DFT results

[r2SCAN+D3(BJ)] TiMoReS6 [Cm]: shortest Ti–neighbor distance in the first coordination shell = 2.387 Å, maximum distance from Ti to its first-shell neighbors = 2.448 Å
[r2SCAN] Be1 Na2 O4 Si1 [No. 14]: linear pressure coefficient of Eg = 75.9 meV/GPa, theoretical volume deformation potential of the band gap aV = -7.03 eV, theoretical volume deformation potential of the minimum direct band gap = -7.22 eV, bulk modulus = 92.5 GPa
[r2SCAN shifted to the HSE06 gap] Ba1 Ca1 O48 P12 Zr8 [No. 2]: long-wavelength refractive index = 1.66, electronic contribution to the dielectric constant = 2.76, refractive index at 589 nm = 1.68, optical birefringence (λ → ∞) = 0.015, birefringence Δn at 589 nm = 0.016, Abbe number (νd) = 49
[a dielectric-dependent hybrid with spin–orbit coupling] interface of β-(In0.125Ga0.875)2O3 with β-Al0.25In0.5Ga1.25O3, coherently strained to (010)-oriented β-Ga2O3: conduction band discontinuity ΔEc (positive if higher in β-Al0.25In0.5Ga1.25O3) = -0.0941 eV, theoretical bandgap of β-(In0.125Ga0.875)2O3 = 4.85 eV, theoretical bandgap of β-Al0.25In0.5Ga1.25O3 = 4.58 eV